First-principles data

r2SCAN+U, harmonic, at constant volume run on Mg3O6W in Pc, #7 finished: vibrational heat capacity Cv at 298 K from r2SCAN+U harmonic phonons = 184 J/(mol K)
r2SCAN+rVV10 run on a-Si0.56Ge0.44O2 (remark: a learned potential made the glass; the cells have voids) finished: vibrational contribution to the entropy at 300 K = 1.98 k_B per atom, zero-point energy (ZPE) = 93.6 meV per atom
PBEsol+DMFT run on InRu4Sc5(101) surface in P4/mmm, #123, slab thickness = 9.4 Å finished: coefficient of the T-linear term in the electronic heat capacity = 19.86 mJ/(mol K²)
DFT-r2SCAN run on IrNbTa6 in Cmmm, #65 finished: energy above the ground-state hull = 40 meV per atom, cohesive energy Ec = 7.90 eV atom⁻¹, DOS(EF) = 0.94 per eV per atom, Sommerfeld constant without mass enhancement = 17.68 mJ/(mol K²), mass density = 16.42 g/cm^3, energy of formation including the spin-orbit interaction = -0.245 eV atom⁻¹
DFT-r2SCAN run on Mg3Rh3In2 in Pmmm finished: energy above the ground-state hull = 52 meV per atom, cohesive energy Ec = 3.75 eV atom⁻¹, DOS(EF) = 0.30 per eV per atom, Sommerfeld constant without mass enhancement = 5.76 mJ/(mol K²), mass density = 7.59 g/cm^3
PBEsol+DMFT run on AgO4Ru in I-4, #82 finished: coefficient of the T-linear term in the electronic heat capacity = 23.202 mJ/(mol K²)
PBEsol+DMFT run on Al3Ni2Pt in P3m1, #156, +0.5% biaxial strain parallel to (10-10) finished: coefficient of the T-linear term in the electronic heat capacity = 8.130 mJ/(mol K²)
PBEsol+DMFT run on Nb3S7TeW in Pm, #6 finished: coefficient of the T-linear term in the electronic heat capacity = 17.88 mJ/(mol K²)